Computed values

CsCu₃S₂ in P3̄m1, trigonal | r²SCAN+rVV10 | cell volume 157.3 Å³ | number of atoms in the cell 6
chalcopyrite magnesium silicon arsenide in I4̄2d, tetragonal | DFT-r2SCAN | volume of the unit cell 374.2 Å³ | number of formula units Z 4 | volume per atom 23.39 Å³
CuPt-ordered Ga₀.₅Al₀.₅As | SevenNet-0 (machine-learned potential) | unit cell volume (hexagonal axes, 12 atoms) 283.7 Å³ | volume per atom 23.64 Å³
S₃SeZr₂ in P3m1, trigonal | DFT (LDA) | unit-cell volume 129.8 Å³ | number of formula units Z 1
La₅NS₄ in R3̄m, rhombohedral | PET-OMat-S (machine-learned potential) | unit cell volume (hexagonal axes, Z = 3) 716.8 Å³
BaAg2GeS4 in I222 | r²SCAN+rVV10 | conventional cell volume (16 atoms) 373.0 Å³ | volume per atom 23.31 Å³
LaN₃O₆ in R3m, rhombohedral | DFT-PBEsol | unit cell volume (hexagonal axes) 394.4 Å³ | number of atoms in the cell 30 | volume per atom 13.15 Å³
Cu₂IrY₆ in Immm, orthorhombic | DFT-r2SCAN | volume of the conventional unit cell (Z = 4) 881.6 Å³
Tl2CrTiCl6 in C2/m | DFT-r2SCAN | volume of the conventional unit cell 525.0 Å³ | number of atoms in the cell 20 | volume per atom 26.25 Å³
Tl2BiP2S7 in C2/c | vdW-DF-cx | volume of the unit cell 2393 Å³ | number of atoms in the cell 96
B₄P₃Sb in P4̄3m, cubic | PET-OMat-S (machine-learned potential) | volume of the unit cell (Z = 1) 106.0 Å³
AgAlCdTe₃ in Cm, monoclinic | HSEsol | conventional cell volume 374.3 Å³ | number of formula units Z 2
TiNbV in P4/nmm | DFT-r2SCAN | volume of the conventional unit cell 97.12 Å³ | number of atoms in the cell 6
HfGa2Al8 in Immm | DFT-r2SCAN | cell volume (Z = 2) 383.5 Å³
Ag₂MgTe₂ in P3̄m1, trigonal | r²SCAN+rVV10 | unit cell volume 124.1 Å³ | number of atoms in the cell 5
FeSi (iron monosilicide) in Pm3̄m, cubic | DFT-PBEsol | conventional cell volume (Z = 1) 20.41 Å³
Ce₂Co₂GeSi₅ in Amm2, orthorhombic | DFT-r2SCAN | cell volume V 323.9 Å³ | number of formula units Z 2
YbNiAl in P-62m | DFT-r2SCAN | conventional cell volume (Z = 3) 157.6 Å³
Ba6Y2Ga4O15 in P2/c | DFT-HSE06 | volume of the unit cell 876.4 Å³ | number of formula units Z 2
O₆Sr₂TaTi in P4/mmm, tetragonal | DFT-PBEsol | conventional cell volume (Z = 1) 124.9 Å³
YAu2Sn in Fm-3m | PET-OMAD-S (machine-learned potential) | unit cell volume (16 atoms) 332.1 Å³
AuCdP in P6₃/mmc, hexagonal | TM | cell volume V (Z = 2) 113.9 Å³
CrNbWN3 in P3m1 | PET-OMat-S (machine-learned potential) (remark: not the ground state) | cell volume 60.68 Å³ | number of formula units Z 1
InAl3P2Sb2 in C2 | revPBE0 | volume of the conventional unit cell 415.7 Å³ | number of formula units Z 2